First-principles data

According to r²SCAN, V2CrIrN (P4/mmm) has a volume of the unit cell of 58.85 Å³, a number of atoms in the cell of 5 and a volume per atom of 11.77 Å³.

According to r²SCAN, cubic Co5Se8 (F-43m) has a unit cell volume (52 atoms) of 944.0 Å³.

At the PET-OMat-S (machine-learned potential) level, monoclinic CaSr3Ge2S8 (C2) shows a cell volume V of 774.0 Å³, a number of formula units Z of 2 and a volume per atom of 27.64 Å³.

At the LDA level, Sn5C4Ge (R3m) shows a volume of the conventional unit cell (hexagonal axes) of 541.5 Å³ and a number of atoms in the cell of 30.